With r2SCAN+rVV10, we obtain for germanium(110) with a lead sulfide (110) overlayer, coincidence cell 3 a work of separation of 1.18 J/m², a shortest distance across of 2.36 Å and an interface dipole of -0.894 eV. With r2SCAN with spin–orbit coupling, we obtain for conduction electrons in K₂SiAs₂ (Ibam) a Seebeck coefficient at 600 K (doping 1e+18 per cm³) of -643 μV/K, a Seebeck coefficient at 600 K (doping 1e+19 per cm³) of -446 μV/K, a Seebeck coefficient at 600 K (doping 1e+20 per cm³) of -254 μV/K and a Seebeck coefficient at 600 K (doping 1e+21 per cm³) of -108 μV/K. With DFT-r2SCAN, we obtain for Sc₆AuZn₅ (Cmmm) an elastic constant (C44) of 71.5 GPa, an elastic constant (C55) of 73.1 GPa and an elastic constant (C66) of 25.4 GPa. With DFT-r2SCAN, we obtain for Li₂PdF₆ (P4₂/mnm) a field gradient Vzz (Li) of 0.033 ×10²¹ V/m², a field gradient's asymmetry (Li) of 0.32, a quadrupole coupling size (Li) of 0.032 MHz and a highest NQR line (Li) of 0.016 MHz.